Calculations on Na3CrV3Se8 [R-3m] with r2SCAN yield a formation energy from the elements of -1.06 eV/atom.
With r2SCAN, we obtain for Mn2Pt3Al [Cmmm] an unsigned on-site spin magnetic moment (Mn, w/ SOC) of 4.05 μ_B.